## Hf2FeSi2 [P4/mbm]
DFT-r2SCAN results
E_f: -0.7 eV/atom